First-principles data

compound & symmetry & functional & remark & result \\
\hline
WO2Cl2 & Pmc2_1, #26 & r2SCAN and r2SCAN+rVV10 & signs depend on the cell's orientation & ions' part of the Pockels coefficient (r33) 24.2 pm/V; ions' part of the Pockels coefficient (r13) 3.23 pm/V; ions' part of the Pockels coefficient (r51) 0.39 pm/V; ions' part of the Pockels coefficient (r42) 0.47 pm/V; ions' part of the Pockels coefficient (r23) -0.04 pm/V \\
CsCdPO4 & P2_1, #4 & r²SCAN & signs depend on the cell's orientation & ions' part of the Pockels coefficient (r52) 0.58 pm/V; ions' part of the Pockels coefficient (r41) 0.46 pm/V; ions' part of the Pockels coefficient (r61) -0.27 pm/V; ions' part of the Pockels coefficient (r22) -0.10 pm/V; ions' part of the Pockels coefficient (r43) -0.28 pm/V; ions' part of the Pockels coefficient (r63) -0.10 pm/V \\
Mg4Te3Se & R3m, #160 & r2SCAN and r2SCAN+rVV10 & signs depend on the cell's orientation & ions' part of the Pockels coefficient (r33) -0.81 pm/V; ions' part of the Pockels coefficient (r22) -0.39 pm/V; ions' part of the Pockels coefficient (r13) 0.15 pm/V; ions' part of the Pockels coefficient (r51) 0.26 pm/V \\